DFT results

compound; symmetry; method; remark; result
ZrSn3O8; Immm; r2SCAN, quasi-harmonic to first order, at constant pressure, with the electrons' part, if any; -; heat capacity at constant pressure at 300 K by r2SCAN 226 J/(mol K)
Pd2CuNiP metallic glass; -; r2SCAN; a learned potential made the glass; "vibrational entropy at 300 K 4.11 k_B per atom; zero-point energy 33.0 meV/atom"
MgCdTeSe; Cc; r2SCAN+rVV10; -; "vibrational entropy (50 K) 30.0 J/(mol K); vibrational entropy (100 K) 68.0 J/(mol K); vibrational entropy (200 K) 123.6 J/(mol K); vibrational entropy (298 K) 160.4 J/(mol K); vibrational entropy (600 K) 228.4 J/(mol K); vibrational entropy (1000 K) 278.8 J/(mol K)"
zirconium ruthenium telluride (Zr6RuTe2); P-62m; r2SCAN; -; "energy above hull 1 meV/atom; cohesive energy 5.66 eV/atom; states at Fermi level 0.67 per eV per atom; unenhanced Sommerfeld coefficient 14.22 mJ/(mol K²); density 7.69 g/cm³; formation energy with spin-orbit coupling -0.658 eV/atom"
LaPd7Bi2 intermetallic; I4/mmm; r2SCAN; -; "energy above hull 90 meV/atom; cohesive energy 4.13 eV/atom; states at Fermi level 0.34 per eV per atom; unenhanced Sommerfeld coefficient 8.0 mJ/(mol K²); density 10.79 g/cm³; formation energy with spin-orbit coupling -0.374 eV/atom"
barium yttrium manganese oxide (BaYMn2O5); P4/nmm; r2SCAN+U; -; "energy above hull 0.0 meV/atom; states at Fermi level 0.07 per eV per atom; unenhanced Sommerfeld coefficient 1.44 mJ/(mol K²); density 5.86 g/cm³"
Al2O2(CO3); P-1; r2SCAN+rVV10, harmonic; -; "ratio of the lowest phonon gap's upper edge to its lower (1 if there is no gap) by r2SCAN 1.02; zero-point energy by r2SCAN 109.1 meV per atom; vibrational entropy at 298 K by r2SCAN 96.8 J/(mol K)"
In2Se2S; I41md; r2SCAN+rVV10; -; "isochoric heat capacity (50 K) 50.5 J/(mol K); isochoric heat capacity (100 K) 85.0 J/(mol K); isochoric heat capacity (200 K) 110.5 J/(mol K); isochoric heat capacity (298 K) 117.5 J/(mol K); isochoric heat capacity (600 K) 123.0 J/(mol K); isochoric heat capacity (1000 K) 124.0 J/(mol K)"